Crystal, Symmetry, Functional, Result
hexagonal Mg3ReH7, #194, PET-OMAD-S+D3(BJ) (machine-learned potential), unit cell volume (Z = 2) 202.6 Å³
hexagonal LaTeF, #187, GGA-PBEsol, cell volume 70.15 Å³; number of atoms in the cell 3
tetragonal Ti5Ir3, #123, HSE, cell volume 120.3 Å³; number of formula units Z 1; volume per atom 15.03 Å³
CsCl-type LiAu, #221, r²SCAN, cell volume 29.95 Å³; number of atoms in the cell 2
Fe7Co4Ga, Cmmm, r²SCAN, unit cell volume 277.2 Å³; number of formula units Z 2; volume per atom 11.55 Å³
trigonal LiSrLaHf3O9, #156, MACE-MPA-0 (machine-learned potential), cell volume (15 atoms) 211.5 Å³
α-V2O5, -, r²SCAN+rVV10, volume of the conventional unit cell 172.6 Å³; number of atoms in the cell 14; volume per atom 12.33 Å³
cubic CsKBi2O6, #225, PBE+D3(BJ), unit cell volume 666.5 Å³; number of atoms in the cell 40
orthorhombic Y3RhGa3, #63, r²SCAN, conventional cell volume (28 atoms) 598.1 Å³
MnP-type PtGe, Pnma, GGA-PBEsol, cell volume (Z = 4) 128.9 Å³
cubic Co2RuSi, #225, LDA, cell volume 179.9 Å³; number of atoms in the cell 16; volume per atom 11.25 Å³
CaY5Se6, C2/m, r²SCAN, cell volume 578.4 Å³; number of atoms in the cell 24
LaI3, Cmcm, r²SCAN+rVV10, unit cell volume 624.8 Å³; number of formula units Z 4; volume per atom 39.05 Å³
Au5Al, Cmmm, GGA-PBEsol, unit cell volume (Z = 2) 199.5 Å³
alpha-MnAs, P63/mmc, r²SCAN, unit cell volume (Z = 2) 69.52 Å³
KLiTe, P4/nmm, vdW-DF-C09, unit cell volume (6 atoms) 175.4 Å³; volume per atom 29.23 Å³